DFT results

[r2SCAN + spin-orbit coupling] LaInS3 [Pnma, no. 62], holes (remark: The undoped crystal's own electrons and holes change the coefficient by 10 μV/K or more up to 10¹⁸ per cm³ at 900 K, and the second set's often at heavier doping and lower temperature too. Those values hang on the gap, and on giving electrons and holes the same relaxation time. r2SCAN usually makes a gap too narrow. HSE06 gives these bands a gap of 1.79 eV): (PF/τ)_max (300 K) = 16 ×10¹⁰ W/(m K² s), (PF/τ)_max (600 K) = 30 ×10¹⁰ W/(m K² s), (PF/τ)_max (900 K) = 37 ×10¹⁰ W/(m K² s)
[HSE06 + spin-orbit coupling] β-Ca2SiO4 [P21/c, no. 14], holes (remark: The holes are so heavy that they may hop rather than move in bands, which the calculation assumes): (PF/τ)_max (300 K) = 7.9 ×10¹⁰ W/(m K² s), (PF/τ)_max (600 K) = 7.8 ×10¹⁰ W/(m K² s), (PF/τ)_max (900 K) = 8.2 ×10¹⁰ W/(m K² s)
[HSE06 + spin-orbit coupling] Ca3ZnO4 [Cmmm, no. 65], electrons: (PF/τ)_max (300 K) = 2.5 ×10¹⁰ W/(m K² s), (PF/τ)_max (600 K) = 6.8 ×10¹⁰ W/(m K² s), (PF/τ)_max (900 K) = 12 ×10¹⁰ W/(m K² s)
[r2SCAN + spin-orbit coupling] BaAsS2 [P21/c, no. 14], holes: (PF/τ)_max (300 K) = 16 ×10¹⁰ W/(m K² s), (PF/τ)_max (600 K) = 24 ×10¹⁰ W/(m K² s), (PF/τ)_max (900 K) = 26 ×10¹⁰ W/(m K² s)